Calculated properties

413 MAX phase AlTi₄N₃ / r²SCAN / interband ε_2 averaged over 800–2500 nm: 47